First-principles data

When Lu2TaSnC2 [P63/mmc] is calculated with r²SCAN, the ⟨γ⟩_Wulff is 1.64 J m⁻², the percentage area of the main crystallographic form in the equilibrium habit is 43 %, the Wulff shape flatness is 1, the elongation of the Wulff shape is 1.21, the sphericity (Wulff construction) is 0.92 and the formation energy of a 5-nanometer particle is -0.546 eV/atom. When Ra2ZnWO6 [Fm-3m] is calculated with r²SCAN, the cell volume per atom is 14.0 Å³ per atom. When BaAg2S2 [P-3m1] is calculated with GW (G0W0@r2SCAN), the QP weight at the VBM is 0.76 and the QP renormalization factor Z_CBM is 0.80. We ran r2SCAN+rVV10 on Ag2BeBr4 [I-42m] and found that its conduction-band density-of-states effective mass is 0.31 m₀, its effective density of states at the conduction band edge at 300 K is 4.4e+18 per cm³, its ΔE to next CB is 2.56 eV, its hole effective mass is 1.8 m₀, its hole density-of-states effective mass is 2.7 m₀ and its effective valence band density of states (300 K) is 1.1e+20 per cm³. When K3VCl7 [Cm] is calculated with r2SCAN+U+rVV10, the average electron effective mass is 6.00 m₀. We ran r²SCAN on interfacial S occupying the Si site in the C54-TiSi2(311)/Si(111) contact (impurity sheet density 1.3×10¹⁴ cm⁻²) (remark: a lone dopant may differ; an idealized interface; this method failed its lab check) and found that its electron injection barrier at the contact is 0.26 eV and its SBH for holes is 0.52 eV. We ran B3LYP on monoclinic TlGaSe2 (remark: it relaxed far from the starting structure) and found that its ΔHf is -0.72 eV/atom. We ran r2SCAN with HSE06 band edges on Ni on Sb's site in AgSbF6 [Ia-3] (remark: further charges may be stable) and found that its number of singly occupied orbitals in the 0 charge state is 1, its number of singly occupied orbitals in the -1 charge state is 0.00, its number of singly occupied orbitals in the -2 charge state is 1 and its number of singly occupied orbitals in the -3 charge state is 2. When BaSr2CaSe2S2 [P2/m] is calculated with AM05, the cell volume per atom is 29.1 Å³ per atom. We ran r2SCAN+rVV10 with HSE06 band edges on Li on Cd's site in Cd4SeS3 [Pmn21] (site 2a at 0 0.16 0) (remark: further charges may be stable) and found that its acceptor ionization energy (0/-1) is 0.32 eV and its (0/-1) defect level below the bottom of the conduction band is 1.72 eV. We ran r²SCAN on AlVO4 [P2/c] and found that its me* (2° from [001]) is 1.8 m₀, its conduction-band effective mass along b is 2.6 m₀ and its effective mass of electrons at an angle of 2° to the normal of the (100) plane is 7.7 m₀. We ran r2SCAN+rVV10 on the Fm-3m Ag(111)/C2/c SnNb2O6(100) interface and found that its shortest distance across the interface is 2.76 Å and its interface dipole barrier is 0.941 eV. When SrVMoO6 [P1] (T/K = 600) is calculated with r2SCAN+U, the cubic-to-harmonic force ratio in percent at classical thermal displacements is 23, the percentage contribution of four-phonon processes to the scattering of heat-carrying phonons is 13 and the percentage contribution of tunneling to thermal conductivity is 32. We ran r2SCAN+rVV10 on Ra6Se5S [C2/m] and found that its calculated minimum direct band gap is 2.60 eV and its calculated band gap with SOC is 2.36 eV. When WCo2 [Immm] is calculated with PBEsol, the crystallographic density Dx is 14.10 g/cm3, the mean nearest-neighbor separation is 2.518 Å, the cell length a is 2.607 Å, the b lattice parameter is 3.536 Å, the c-axis length is 7.712 Å and the avg. NN distance at the Co site (12 neighbors) is 2.557 Å. When Ca3Sn2O7 [Cmc21] is calculated with r²SCAN, the C11 is 240 GPa, the C12 is 103 GPa, the C13 is 105 GPa, the C22 is 217 GPa, the C23 is 104 GPa and the C33 is 242 GPa. When Sr7Os4O19 [C2/m] is calculated with r²SCAN (remark: without LO-TO splitting), the highest-frequency Γ mode without LO–TO splitting is 786 cm⁻¹. We ran r2SCAN+rVV10 on C6H14Bi2I8N2O4S2 [P21] and found that its calculated VBM–CBM gap is 2.73 eV. We ran SevenNet-l3i5 (machine-learned potential) on ScCdGaAl [Pmmm] and found that its ΔHf is -0.41 eV/atom. We ran r²SCAN on La2Pd4Ge3As [P4mm] and found that its product of resistivity and electron mean free path along the least favourable axis is 17.2 ×10⁻¹⁶ Ω m². When ZrTiMnIr [F-43m] is calculated with r²SCAN, the ħω_p is 2.96 eV, the RMS Fermi velocity is 4.90 ×10⁵ m/s and the ρλ is 29.9 ×10⁻¹⁶ Ω m². We ran r2SCAN+U on CaFe3Si4O12 [C2] and found that its cell volume per atom is 11.2 Å³ per atom. We ran r2SCAN + SOC on hole carriers in AgInSeS [Cc] (remark: The undoped crystal's own electrons and holes change the coefficient by 10 μV/K or more up to 10¹⁹ per cm³ at 900 K, and the second set's often at heavier doping and lower temperature too. Those values, of which some even have their sign reversed, hang on the gap, and on giving electrons and holes the same relaxation time. r2SCAN usually makes a gap too narrow. HSE06 gives these bands a gap of 1.22 eV) and found that its Seebeck coefficient α for a doping density of 1e+18/cm³ at 300 K is 463 μV K⁻¹, its Seebeck coefficient α for a doping density of 1e+19/cm³ at 300 K is 276 μV K⁻¹, its Seebeck coefficient α for a doping density of 1e+20/cm³ at 300 K is 141 μV K⁻¹ and its Seebeck coefficient α for a doping density of 1e+21/cm³ at 300 K is 65 μV K⁻¹. When BaCaSbF7 [P21/c] is calculated with r²SCAN, the energy above hull (E_hull) is 77 meV atom⁻¹, the cohesive energy per atom is 4.77 eV/atom, the crystallographic density Dx is 4.44 g/cm3 and the ΔHf (incl. SOC) is -3.484 eV/atom.